Simulation summary

Within r²SCAN, Co2IrPd (space group No. 166) is found to have a magnetisation of 1.11 T and a spin polarisation at Fermi level of -72 %.
Within r²SCAN+rVV10, ordered Hg0.5Zn0.5Te (space group No. 160) is found to have a mean Bader basin volume (Hg) of 28.8 Å³, a mean Bader basin volume (Zn) of 17.6 Å³ and a mean Bader basin volume (Te) of 39.4 Å³.
CaMnP2O7 (space group No. 2) was studied in r²SCAN+U, where its bulk modulus equals 70 GPa.
K2SnO3 (space group No. 62) (for T = 300 K) was studied in r²SCAN, where its lattice thermal conductivity within one 100 nm grain (a) equals 2.2 W/(m K), its lattice thermal conductivity within one 100 nm grain (b) equals 1.0 W/(m K) and its lattice thermal conductivity within one 100 nm grain (c) equals 0.88 W/(m K).
Within r²SCAN + SOC, TiP2O7 (space group No. 14) is found to have a valence spin splitting of 0.00 meV, a valence spin splitting coefficient α of 0.00 eV Å, a conduction spin splitting of 0.00 meV and a conduction spin splitting coefficient α of 0.00 eV Å.
Within r²SCAN, CaMg14Ti (space group No. 187) is found to have a nearest neighbours (Mg–Ti) of 3.07 Å, a nearest neighbours (Mg–Mg) of 3.08 Å and a nearest neighbours (Ca–Mg) of 3.24 Å.
SrInAlTe4 (space group No. 125) was studied in HSE, where its calculated band gap equals 1.46 eV.
The neutral point defect Vac_Si (site 3 of 6) in ordered Sn0.125Ge0.125Si0.75 (space group No. 25) (vs. pure elements, 32 atoms/cell) was studied in MACE-MPA-0 (machine-learned potential), where its formation energy equals 1.27 eV.